DFT results

Compound  Space group  Method  Electron effective mass along the lightest direction [m_e]  Electron effective mass along the heaviest direction [m_e]  Electron effective mass mn* (density of states) [m_e]  Effective DOS Nc (T = 300 K) [per cm³]
orthorhombic C6FN2OS4  Cmc2_1, No. 36  HSE06  0.31  9.0  1.9  6.8e+19